Calculated properties

Within r²SCAN+rVV10 with HSE06 band edges, a vacant Mo site (Va_Mo) in hexagonal molybdenum(IV) telluride (MoTe2) [P-6m2] (site 2g at 0 0 0.25) (remark: further charges may be stable) is found to have an E(+2/0) - E_VBM of 0.45 eV, an E_CBM - E(+2/0) of 0.82 eV, an E(0/-1) - E_VBM of 0.70 eV, an E_CBM - E(0/-1) of 0.58 eV, an E(-1/-2) - E_VBM of 0.92 eV and an E_CBM - E(-1/-2) of 0.35 eV.